crystal  symmetry  case  functional  result
C6H3Cl3  C2/c  at 2 GPa  r2SCAN+D3(BJ)  cell volume per atom 12.7 A^3/atom
Ta₁₂O₂₉  C2/m, #12  -  r²SCAN  C11 351 GPa; C12 162 GPa; C13 67.3 GPa; C22 353 GPa; C23 114 GPa; C33 382 GPa
Ag(001)–BaF₂(110) interface  -  -  r2SCAN+rVV10 with HSE06 band edges  electron injection barrier 4.04 eV
YNiO₃ (yttrium nickelate)  P6₃cm, #185  -  r2SCAN+U  DOS(E_F) 0.042 per eV per atom
Ca₂ZnGe  P2₁/m, #11  -  r²SCAN  Q_LSP (−ε′/ε″) at 633 nm 0.09; total solar absorptance of an opaque surface 46 %; luminous transmittance of a 10 nm thick film 26 %; spectral width of the hyperbolic regime 0.00 eV; average imaginary part of the interband relative permittivity (800–2500 nm) 21
Zr₄SnTe₅  C2/m, #12  -  r2SCAN+rVV10  distance between the nearest zirconium and tin atoms 2.85 Å; distance between the nearest zirconium and tellurium atoms 2.86 Å
CmIrH₆  R-3m, #166  -  r2SCAN shifted to the HSE06 gap  lowest photon energy with direct absorption coefficient α_dir ≥ 1 μm⁻¹ 3.18 eV; calculated absorption onset energy minus bandgap 0.16 eV; lowest photon energy with direct absorption coefficient α_dir ≥ 10 μm⁻¹ 3.71 eV; direct-transition absorption coefficient α(589 nm) 0.00 per μm; theoretical maximum power conversion efficiency of a 0.5 μm thick solar cell from direct absorption 2.8 %
Zn₂InGa₆  P4/mmm, #123  -  r²SCAN  DOS(E_F) 0.37 per eV per atom
Ga₄AlP₂As₃  Imm2, #44  -1.2% (010) biaxial strain  r²SCAN  lattice constant a 3.903 Å; lattice constant b 3.978 Å; lattice constant c 27.53 Å; mass density 4.605 g/cm^3; mean nearest-neighbor separation 2.393 Å; distance from gallium to the closest atom in its first coordination shell 2.363 Å
C₅H₁₃N₃O₄S  P-1, #2  -  HSE06  calculated energy gap 4.20 eV
Ag₂SiO₃ (silver metasilicate)  P2₁2₁2₁, #19  -  r2SCAN+rVV10  magnetization M 0.00 μB/atom
β-AlIn0.25Ga0.75O3/β-Ga2O3 on β-AlIn0.25Ga0.75O3(−201)  -  -  a dielectric-dependent hybrid + spin-orbit coupling  conduction-band offset (β-Ga₂O₃ minus β-AlIn₀.₂₅Ga₀.₇₅O₃) -0.644 eV; calculated band gap of β-AlIn₀.₂₅Ga₀.₇₅O₃ 5.769 eV; calculated band gap of β-Ga₂O₃ 5.101 eV